Computed values

Within rVV10, monoclinic NbNi2Te2Se in P2_1/m, #11 is found to have a volume of the unit cell of 266.2 Å³ and a number of atoms in the cell of 12.
Within PET-OMAD-S (machine-learned potential), monoclinic Li2YSbTe3Se in Pm, #6 is found to have a volume of the conventional unit cell (8 atoms) of 210.7 Å³ and a volume per atom of 26.34 Å³.
Within r²SCAN+rVV10, monoclinic KFeTaN3 in Cc, #9 is found to have a cell volume (Z = 4) of 359.0 Å³.
Within DFT-r2SCAN, monoclinic Cs4Cu2PdS6 in C2/m, #12 is found to have a cell volume (Z = 2) of 836.7 Å³.